compound & space group & theory & mobility of holes at 600 K by AMSET [cm²/(V s)] & peak power factor with holes at 600 K by AMSET [μW/(cm K²)] & Seebeck coefficient with 10¹⁹ holes per cm³ at 600 K by AMSET [μV/K] & peak figure of merit with holes at 600 K for an assumed lattice & mobility of holes at 600 K by AMSET along the second-best axis [cm²/(V s)] & rate at which polar phonons scatter holes in the pure crystal at 600 K [per ps] \\
\hline
BaCdSe2 & #62 & AMSET without the carriers' screening of phonons (r²SCAN's bands fitted to HSE06's, with spin-orbit coupling) & 3 & 4.8 & 479 & 0.24 & 0.0 & 766.7 \\
CsGaS2-mC16 & - & AMSET without the carriers' screening of phonons (r²SCAN's bands fitted to HSE06's, with spin-orbit coupling) & 0.0 & 1.9 & 581 & 0.11 & 0.0 & 1231.7 \\